{"compound": "Rh4PdZn5", "space_group": "P4/mmm", "method": "r2SCAN meta-GGA", "colour CIELAB (L*)": 77, "colour CIELAB (a*)": -1, "colour CIELAB (b*)": -1, "colour CIELAB (C*)": 1}